Calculated properties

| formula | space group | system | method | remark | result | experiment |
|---|---|---|---|---|---|---|
| rhombohedral Ba<sub>2</sub>MgB<sub>6</sub>O<sub>12</sub> | R-3, rhombohedral | T = 300 K | r2SCAN | - | 100 × F<sub>cubic</sub>/F<sub>harmonic</sub> at classical thermal displacements 13; % of heat-carrying phonon scattering from 4ph processes 16; wave-like tunneling share of κ<sub>L</sub> in percent 11 | - |
| tetragonal Ge | P4<sub>3</sub>2<sub>1</sub>2, tetragonal | - | r2SCAN with spin–orbit coupling | The undoped crystal's own electrons and holes change the coefficient by 10 μV/K or more up to 10¹⁸ per cm³ at 600 K and up to 10¹⁹ at 900 K, and the second set's often at heavier doping and lower temperature too. Those values hang on the gap, and on giving electrons and holes the same relaxation time. r2SCAN usually makes a gap too narrow. HSE06 gives these bands a gap of 0.93 eV | intrinsic a-axis conductivity per unit relaxation time (σ<sub>a</sub>/τ) at T = 600 K 0.016 ×10¹⁸ per Ω m s; intrinsic a-axis conductivity per unit relaxation time (σ<sub>a</sub>/τ) at T = 900 K 0.27 ×10¹⁸ per Ω m s; intrinsic electrical conductivity in the c direction divided by the relaxation time at 600 K 0.010 ×10¹⁸ per Ω m s; intrinsic electrical conductivity in the c direction divided by the relaxation time at 900 K 0.19 ×10¹⁸ per Ω m s | - |
| tetragonal MnTiTaO<sub>6</sub> | P4<sub>2</sub>nm, tetragonal | - | r2SCAN+U | - | magnitude of the Ti quadrupole coupling constant 22.6 MHz; max. NQR freq. (Ti) 4.40 MHz; EFG tensor eigenvalue V<sub>zz</sub> for Ta -24.7 ×10²¹ V/m²; η of the EFG at Ta 0.41; magnitude of the Ta quadrupole coupling constant 1892 MHz; max. NQR freq. (Ta) 398 MHz | - |
| orthorhombic Cu<sub>3</sub>SeS<sub>2</sub> | Cmc2<sub>1</sub>, orthorhombic | - | r2SCAN | - | crystal density 5.10 g/cm^3; ΔE vs. competing phases 35 meV/atom; crystal binding energy relative to isolated atoms 3.58 eV atom⁻¹; D(E<sub>F</sub>) 0.79 per eV per atom | - |
| 3R-Nb<sub>2</sub>CS<sub>2</sub> | - | - | r2SCAN+D4 | - | E<sub>exfol</sub> 20.08 meV/Å² | - |
| sapphire (Al<sub>2</sub>O<sub>3</sub>) | - | zinc–vacancy complex (Zn<sub>Al</sub>–V<sub>Al</sub>) | HSE06 | Zn_Al–v_Al(-4) may not be converged; Zn_Al–v_Al can rearrange into a lower defect; shallow levels aren't counted | q<sub>min</sub> (most negative stable charge) -4 e | - |
| orthorhombic ScTi<sub>2</sub> | Cmcm, orthorhombic | - | r2SCAN | - | crystal density 3.94 g/cm^3 | - |
| Pb<sub>0.5</sub>La<sub>0.5</sub>Se | Fm-3m, cubic | random alloy | r2SCAN+rVV10 | The cell didn't keep the structure that is given, since its atoms moved up to 1.4 Å from their sites, so its values are those of a distorted form | V/N 30.0 Å³ per atom | - |
| monoclinic Ga<sub>8</sub>BiSe<sub>7</sub> | C2/m, monoclinic | closely spaced impurity pair | LDA | doubtful: it includes the strain energy of another functional's geometry | E<sub>int</sub> of the pair (< 0 for attraction) -0.370 eV | - |
| orthorhombic KNbO<sub>3</sub> | Amm2, orthorhombic | - | r2SCAN | - | a-axis hole mass m<sub>h</sub>,a 1.3 mₑ; hole effective mass along the c axis 2.4 mₑ; hole mass along the b-axis 2.6 mₑ | - |
| stibnite Sb<sub>2</sub>S<sub>3</sub> | - | structure from r2SCAN with the rVV10 vdW correction | r2SCAN with spin-orbit coupling | by independent particles and with the shift to HSE06's gap | optical permittivity ε<sub>opt</sub> 11.4 | electronic permittivity = 7.2 (orthorhombic, in the basal plane) |
| monoclinic BaTiS<sub>4</sub> | C2/c, monoclinic | - | HSE06 | - | calculated minimum direct energy gap 2.40 eV; calculated band gap including spin-orbit coupling 2.25 eV | - |
| orthorhombic Li<sub>5</sub>AgCu<sub>4</sub> | Cmmm, orthorhombic | - | r2SCAN | - | lattice parameter a 3.738 angstrom; b 19.65 angstrom; c lattice constant 3.737 angstrom; crystal density 4.799 g/cm^3; mean distance to the closest neighbouring atom 2.577 angstrom; d<sub>min</sub>(Cu–first shell) 2.481 angstrom | - |
| rhombohedral CaLa<sub>2</sub>Ir<sub>9</sub> | R-3m, rhombohedral | - | r2SCAN | - | ε″ (interband, 0.5 eV) 96; ε″ (interband, 0.75 eV) 59; ε″ (interband, 1 eV) 51; ε″ (interband, 1.25 eV) 38; ε″ (interband, 1.5 eV) 38; ε″ (interband, 2 eV) 30 | - |
| Sr2GaGeN | P21/m | La on Sr's site, site 2e at 0.2 0.25 0.97 | HSE06 | - | (+/0) defect level above the top of the valence band 0.47 eV; (+/0) defect level below the bottom of the conduction band 0.02 eV | - |
| tetragonal Sc<sub>2</sub>IrIn<sub>8</sub> | P4/mmm, tetragonal | - | r2SCAN | - | wavelength of the dip in reflectivity 390 nm; reflectance at the dip 54 % | - |